First-principles data

| crystal | space group | system | functional | smallest direct energy gap from single-shot GW with r²SCAN orbitals and eigenvalues [eV] | offset of the smallest direct gap above the band gap in G0W0 starting from r2SCAN [eV] |
|---|---|---|---|---|---|
| spinel Y$_2$CdS$_4$ | Fd-3m, No. 227 | start: r²SCAN | G0W0@r2SCAN | 2.70 | 0.00 |
| Mg$_2$SnGeP$_4$ | I-4, No. 82 | start: r²SCAN | G0W0@r2SCAN | 2.46 | 0.00 |
| La2WO6 | I41/acd | start: r²SCAN | G0W0@r2SCAN | 5.71 | 0.13 |